First-principles data

Within r²SCAN+rVV10, the (101) surface plane of ZnBaS2 in Pnma (terminated by Ba over Zn, from the bulk band edges) is found to have a surface ionisation energy of 4.88 eV.
AlIr2Sc in P4/mmm was studied in r2SCAN meta-GGA, where its optical absorption per unit volume of a small spherical particle in water between 400 and 700 nm equals 14 μm²/μm³ and its optical absorption per unit volume of a small spherical particle in water between 700 and 1350 nm equals 6.1 μm²/μm³.
C20H24Mo2N2O8 in P-1 was studied in r²SCAN+rVV10, where its effective mass of electrons equals 3.30 m_e.
Within HSE06+SOC, free holes in InLaBa2O5 in Cmc2_1 is found to have a Seebeck coefficient α for a doping density of 1e+18/cm³ at 300 K of 686 μV K⁻¹, a Seebeck coefficient α for a doping density of 1e+19/cm³ at 300 K of 488 μV K⁻¹, a Seebeck coefficient α for a doping density of 1e+20/cm³ at 300 K of 290 μV K⁻¹ and a Seebeck coefficient α for a doping density of 1e+21/cm³ at 300 K of 103 μV K⁻¹.
Zn11CoMg in C2/m was studied in r2SCAN meta-GGA, where its shortest Co–Zn distance equals 2.49 Å, its shortest Zn–Zn bond length equals 2.50 Å and its shortest Mg–Zn distance equals 3.00 Å.
AlBN2 in R3m was studied in r2SCAN meta-GGA, where its minimum optical phonon frequency ω_min at the Γ point (imaginary modes negative) equals 167.7 cm^-1, its direction-averaged lattice contribution to the thermal conductivity at 300 K equals 34.44 W/m-K, its κL perpendicular to c at 300 K equals 36.21 W/m-K and its Tr(κL)/3 at 300 K with zero isotopic mass variance equals 35.01 W/m-K.
ZnIn2SnP4 in I-4 was studied in r²SCANh, where its formation energy equals -0.34 eV atom⁻¹.
Ba3Sb2As2 in Fdd2 was studied in HSE06 hybrid DFT, where its theoretical bandgap equals 1.05 eV.